With r2SCAN+rVV10, we obtain for tetragonal CoMn2S2Br2 (P-4m2, tetragonal) a total magnetic moment per formula unit of 0.00 μB.
Calculations on orthorhombic CdMnZnTe3 (Imm2, orthorhombic) with LDA (remark: other calculations of this phase find no net moment) yield a total spin moment of 5.00 μB per formula unit.
Calculations on β-vanadium pentoxide with r2SCAN+rVV10 yield a net moment per formula unit of 0.00 μB.
Calculations on Ce3U2O10 (Immm) with r2SCAN+U (remark: the magnetic order is undecided) yield a net magnetic moment of 4.00 μB/formula unit.
With r2SCAN, we obtain for tetragonal Fe5Pt4Pd (P4/mmm, tetragonal) (remark: another spin order may be lower) a magnetic moment per formula unit of 17.77 μB.
Calculations on rhombohedral holmium oxide (Ho2O3) (R-3c, rhombohedral) with r2SCAN (remark: 4f moments left out) yield a total spin moment of 0.00 μB/formula unit.
With r2SCAN, we obtain for trigonal Ti6C5 (P3_112, trigonal) a magnetic moment per formula unit of 0.00 μB.
Calculations on Ba2Sc2Sb2S (I4/mmm) with r2SCAN+rVV10 yield a net moment per formula unit of 1.17 μB.